Calculated properties

When Cs2PdI6 in I4/mmm is calculated with r²SCAN+rVV10, the unit cell volume is 728.7 Å³ and the number of atoms in the cell is 18.
We ran SCAN on Cu2MnIn in Fm-3m and found that its unit cell volume (Z = 4) is 232.2 Å³.
We ran PET-OMAD-S (machine-learned potential) on GeSi4C5 in R3m and found that its unit cell volume (hexagonal axes) is 319.6 Å³ and its number of formula units Z is 3.
When NaOH (sodium hydroxide) in R-3 is calculated with DFT-PBE, the volume of the unit cell (hexagonal axes) is 846.7 Å³ and the number of formula units Z is 18.
We ran DFT-PBEsol on PdCoNi4 in Pmmm and found that its volume of the unit cell is 66.95 Å³ and its number of formula units Z is 1.
We ran PET-OMat-S (machine-learned potential) on Be2Si2As3P in C2 and found that its cell volume is 299.2 Å³ and its number of formula units Z is 2.
We ran PET-OMat-S (machine-learned potential) on Li3As (lithium arsenide) in Fm-3m and found that its volume of the unit cell (Z = 4) is 229.5 Å³.
We ran DFT-PBEsol on Mo2Si3C5 in R3m and found that its cell volume V (hexagonal axes, Z = 3) is 335.3 Å³.
We ran DFT-r2SCAN on Mg2Al2O5 in C2/m and found that its unit cell volume is 1336 Å³, its number of formula units Z is 16 and its volume per atom is 9.280 Å³.
We ran DFT-r2SCAN on ordered ZnSe0.125Te0.875 in Pmm2 and found that its unit-cell volume (16 atoms) is 445.0 Å³.
When BaPt2Cd in R-3m is calculated with DFT-r2SCAN, the volume of the unit cell (hexagonal axes) is 311.4 Å³ and the number of atoms in the cell is 12.
We ran DFT-r2SCAN on ScPd2Al in P4/mmm and found that its unit cell volume is 64.20 Å³ and its number of formula units Z is 1.
We ran r²SCAN+rVV10 on orthorhombic dicalcium silicide and found that its unit-cell volume is 327.0 Å³ and its number of formula units Z is 4.
We ran DFT-PBEsol on H2Al2TeSeO10 in C2 and found that its volume of the unit cell is 352.9 Å³ and its number of atoms in the cell is 32.
We ran DFT-HSE06 on PbLuCuS3 in Cmcm and found that its unit cell volume (24 atoms) is 507.6 Å³.
We ran DFT-PBEsol on Ca6SeS5 in C2/m and found that its unit cell volume (24 atoms) is 547.8 Å³.
We ran DFT-r2SCAN on LiMg2ReH6 in R-3m and found that its conventional cell volume (hexagonal axes, Z = 6) is 583.2 Å³ and its volume per atom is 9.720 Å³.
When HgZn5S5Te in P3m1 is calculated with Stillinger-Weber (force field), the unit cell volume (Z = 1) is 263.4 Å³.
We ran PET-OMat-S (machine-learned potential) on CaMgTa2N4 in I-4m2 and found that its volume of the unit cell is 179.1 Å³, its number of atoms in the cell is 16 and its volume per atom is 11.20 Å³.
When ordered Sc0.75Al0.25N in C2/m is calculated with DFT-PBEsol, the cell volume V (16 atoms) is 167.8 Å³.
When CdHgZn2Te4 in Cm is calculated with Stillinger-Weber (force field), the volume of the conventional unit cell is 495.8 Å³, the number of formula units Z is 2 and the volume per atom is 30.99 Å³.
We ran DFT-PBEsol on Sr2NbO4 in I4/mmm and found that its cell volume V (14 atoms) is 200.8 Å³.
When NaBiS2 (sodium bismuth sulfide) in R-3m is calculated with DFT-PBE, the unit cell volume (hexagonal axes) is 293.0 Å³, the number of formula units Z is 3 and the volume per atom is 24.42 Å³.
We ran r²SCAN+rVV10 on Pb2PoTe in R-3m and found that its cell volume (hexagonal axes, Z = 3) is 422.3 Å³.
We ran DFT-r2SCAN on Nb4O5 in Cmmm and found that its unit cell volume (Z = 2) is 221.8 Å³ and its volume per atom is 12.32 Å³.
We ran r²SCAN+U on MnFeO4 in Cmmm and found that its unit-cell volume is 116.5 Å³, its number of atoms in the cell is 12 and its volume per atom is 9.710 Å³.
When CoAlB in Cmcm is calculated with DFT-r2SCAN, the conventional cell volume (Z = 4) is 120.8 Å³.
When Ta4Pt in Fmmm is calculated with DFT-HSE06, the volume of the unit cell (Z = 4) is 348.6 Å³ and the volume per atom is 17.43 Å³.
When Cd4SSe3 in Pmn21 is calculated with SevenNet-l3i5 (machine-learned potential), the unit cell volume is 464.1 Å³, the number of atoms in the cell is 16 and the volume per atom is 29.01 Å³.
We ran DFT-r2SCAN on NaBi3O4Br2 in Amm2 and found that its unit cell volume (20 atoms) is 393.2 Å³.
When LaH3 (lanthanum trihydride) in Fm-3m is calculated with DFT-r2SCAN, the cell volume V is 173.0 Å³ and the number of formula units Z is 4.
We ran DFT (LDA) on CaBe2As2 in P-3m1 and found that its volume of the unit cell is 83.94 Å³ and its number of atoms in the cell is 5.